Calculated properties

Compound	Space group	Functional	Result
RbPbCl$_{3}$	Pnma	r2SCAN+rVV10	mass per unit volume 4.47 g cm⁻³; energy relative to competing phases 16 meV atom⁻¹; crystal binding energy relative to isolated atoms 3.38 eV per atom
YRh3B2	P6/mmm	r2SCAN meta-GGA	mean atomic volume 13.1 Å³/atom